Calculated properties

Q: What does GGA-PBEsol give for ZrAlC2 (P4/mmm)?
A: The mean linear thermal expansion coefficient at 300 K is 10.61 10⁻⁶/K, the thermal expansion coefficient across the c axis at 300 K is 10.20 10⁻⁶/K, the thermal expansion coefficient along the c axis at 300 K is 11.44 10⁻⁶/K, the mean Grüneisen parameter at 300 K is 2.156, the heat capacity at constant pressure at 300 K is 82.68 J/(mol K) and the entropy at 298.15 K is 77.92 J/(mol K).

Q: What does r2SCAN+rVV10 give for La5Ge2Te2 (Cmce)?
A: The energy above hull is 58 meV/atom, the cohesive energy is 5.11 eV/atom, the states at Fermi level is 0.82 per eV per atom, the unenhanced Sommerfeld coefficient is 17.46 mJ/(mol K²), the density is 6.53 g/cm³ and the formation energy with spin-orbit coupling is -1.300 eV/atom.

Task: estimate the r2SCAN+rVV10 result for Hf0.89La0.11O1.803N0.095 glass (remark: a learned potential made the glass).
Answer: vibrational entropy at 300 K 2.53 k_B per atom and zero-point energy 65.7 meV/atom

Task: estimate the r²SCAN result for Pd8Cu2Sn (C2/m).
Answer: energy above hull 13 meV/atom, cohesive energy 4.22 eV/atom, states at Fermi level 0.61 per eV per atom, unenhanced Sommerfeld coefficient 15.7 mJ/(mol K²), density 11.24 g/cm³ and formation energy with spin-orbit coupling -0.226 eV/atom

Task: estimate the r2SCAN+rVV10 result for SrCaRhGa (R3m).
Answer: energy above hull 60 meV/atom, cohesive energy 3.75 eV/atom, states at Fermi level 0.68 per eV per atom, unenhanced Sommerfeld coefficient 6.36 mJ/(mol K²) and density 4.14 g/cm³

Task: estimate the r2SCAN+rVV10 result for NaAcS2 (I41/amd).
Answer: vibrational entropy (50 K) 18.4 J/(mol K), vibrational entropy (100 K) 54.0 J/(mol K), vibrational entropy (200 K) 109.6 J/(mol K), vibrational entropy (298 K) 146.4 J/(mol K), vibrational entropy (600 K) 214.4 J/(mol K) and vibrational entropy (1000 K) 264.8 J/(mol K)

Q: What does PBEsol+DMFT give for Ti2CrIr2CuGa2 (P-4m2) (P-4m2 ordering, 100% unlike pairs)?
A: The electronic heat capacity coefficient γ is 53.768 mJ/(mol K²).

Task: estimate the r2SCAN+U result for Magnéli phase V5O9 (P-1).
Answer: vibrational entropy (50 K) 7 J/(mol K), vibrational entropy (100 K) 36 J/(mol K), vibrational entropy (200 K) 132 J/(mol K), vibrational entropy (298 K) 225 J/(mol K), vibrational entropy (600 K) 433 J/(mol K) and vibrational entropy (1000 K) 603 J/(mol K)
Experiment gives it a standard entropy of 258.74 J/(mol K) (298 K).

Task: estimate the r²SCAN result for Y2AgIn2 (C2/m).
Answer: energy above hull 22 meV/atom, cohesive energy 3.72 eV/atom, states at Fermi level 0.53 per eV per atom, unenhanced Sommerfeld coefficient 6.20 mJ/(mol K²) and density 6.70 g/cm³

Task: estimate the a learned potential, harmonic, on a structure that the potential relaxed and DFT didn't result for TiIrGe (Pnma) (element: Ir).
Answer: ratio of the lowest phonon gap's upper edge to its lower (1 if there is no gap) by a learned potential 1, zero-point energy by a learned potential 33.9 meV per atom, vibrational entropy at 298 K by a learned potential 95.1 J/(mol K), mean frequency of Ir's vibrations by a learned potential 128 cm⁻¹ and root-mean-square displacement of Ir along one axis at 298 K by a learned potential 0.064 Å

Task: estimate the r²SCAN result for ScInO3 (R-3).
Answer: vibrational entropy (50 K) 4.0 J/(mol K), vibrational entropy (100 K) 19.0 J/(mol K), vibrational entropy (200 K) 58.0 J/(mol K), vibrational entropy (298 K) 93.0 J/(mol K), vibrational entropy (600 K) 168.5 J/(mol K) and vibrational entropy (1000 K) 230.0 J/(mol K)

Q: What does r²SCAN give for Ta5Ge3 (I4/mcm)?
A: The volume at 300 K is 16.59 Å³/atom, the density at 300 K is 14.04 g/cm³, the static bulk modulus is 208 GPa, the bulk modulus at 0 K is 206 GPa, the bulk modulus at 300 K is 202 GPa and the heat capacity at constant pressure at 300 K is 193.6 J/(mol K).

Q: What does r²SCAN give for glassy Ni59Co26Hf15 (remark: a learned potential made the glass; some cells are partly ordered)?
A: The vibrational entropy at 300 K is 3.86 k_B per atom and the zero-point energy is 33.6 meV/atom.

Q: What does r2SCAN+rVV10 give for amorphous Si39Ge26Te35 (remark: a learned potential made the glass)?
A: The vibrational entropy at 300 K is 4.19 k_B per atom and the zero-point energy is 36.7 meV/atom.

Task: estimate the r2SCAN+rVV10 result for CuIn3As2Se2 (P-4m2).
Answer: energy above hull 8 meV/atom, cohesive energy 3.39 eV/atom, states at Fermi level 0.004 per eV per atom, unenhanced Sommerfeld coefficient 0.072 mJ/(mol K²) and density 5.68 g/cm³

Q: What does r²SCAN give for Ru2ZrSn (Fm-3m)?
A: The vibrational entropy (50 K) is 6.8 J/(mol K), the vibrational entropy (100 K) is 34.4 J/(mol K), the vibrational entropy (200 K) is 86.4 J/(mol K), the vibrational entropy (298 K) is 122.8 J/(mol K), the vibrational entropy (600 K) is 190.0 J/(mol K) and the vibrational entropy (1000 K) is 240.8 J/(mol K).

Q: What does PBEsol+DMFT give for HfPdFeGa (I-4m2) (sheared by +2.4% between the [001] and [110] axes)?
A: The electronic heat capacity coefficient γ is 20.852 mJ/(mol K²).

Q: What does r²SCAN give for ZrNbC2 (R-3m)?
A: The energy above hull is 0.0 meV/atom, the cohesive energy is 7.68 eV/atom, the states at Fermi level is 0.31 per eV per atom, the unenhanced Sommerfeld coefficient is 2.92 mJ/(mol K²) and the density is 7.16 g/cm³.

Q: What does PBEsol+DMFT give for Mn4Co3Al (Immm)?
A: The electronic heat capacity coefficient γ is 136.56 mJ/(mol K²).

Task: estimate the r²SCAN result for Ta60Si40 glass (remark: a learned potential made the glass).
Answer: states at Fermi level 0.47 per eV per atom and bare Sommerfeld coefficient 1.3 ×10⁻⁴ k_B/K per atom

Task: estimate the r²SCAN result for Y6Pt2Se3S (C2/m).
Answer: energy above hull 28 meV/atom, cohesive energy 5.72 eV/atom, states at Fermi level 0.50 per eV per atom, unenhanced Sommerfeld coefficient 14.2 mJ/(mol K²), density 6.82 g/cm³ and formation energy with spin-orbit coupling -1.836 eV/atom

Q: What does r2SCAN+rVV10 give for KMnAs (P4/nmm)?
A: The isochoric heat capacity (50 K) is 24.3 J/(mol K), the isochoric heat capacity (100 K) is 52.2 J/(mol K), the isochoric heat capacity (200 K) is 67.8 J/(mol K), the isochoric heat capacity (298 K) is 71.7 J/(mol K), the isochoric heat capacity (600 K) is 74.1 J/(mol K) and the isochoric heat capacity (1000 K) is 74.4 J/(mol K).

Task: estimate the PBEsol+DMFT result for TiVSn2S8 (P2/m) (+1% isotropic strain within the (001) plane).
Answer: electronic heat capacity coefficient γ 33.14 mJ/(mol K²)

Task: estimate the r²SCAN result for Ca3Au7Sn3 (P63/m).
Answer: energy above hull 15 meV/atom, cohesive energy 3.66 eV/atom, states at Fermi level 0.42 per eV per atom, unenhanced Sommerfeld coefficient 12.9 mJ/(mol K²), density 10.88 g/cm³ and formation energy with spin-orbit coupling -0.582 eV/atom